Compound & Symmetry & Method & Cell volume V (hexagonal axes) [Å³] & Number of formula units Z \\
\hline
Cu$_{3}$TeS$_{3}$Cl & R3m & PBE+D3(BJ) & 469.7 & 3 \\